DFT results

SrNi2Sn (Pmma) | DFT (r2SCAN) | spectral extent of optical hyperbolicity 0.00 eV | average interband dielectric loss factor ε″ over the 800–2500 nm band 37
monoclinic Ba2GaSnAs (P21/m) | HSE06 with spin–orbit coupling | undoped electrical conductivity over relaxation time along the third principal axis at 300 K 0.013 ×10¹⁸ per Ω m s | undoped electrical conductivity over relaxation time along the third principal axis at 600 K 0.27 ×10¹⁸ per Ω m s | undoped electrical conductivity over relaxation time along the third principal axis at 900 K 0.85 ×10¹⁸ per Ω m s
TaS2 (P-3m1), on the lattice of TaSe2 | DFT (r2SCAN) | D(E) averaged from about 0.2 eV below to about 0.2 eV above EF 0.613 states/eV per atom | Fermi velocity averaged over the Fermi surface 4.747 10⁵ m/s
cubic InCuSb (F-43m), on the lattice of AgCuSb | LDA (VWN) | calculated energy gap 0.00 eV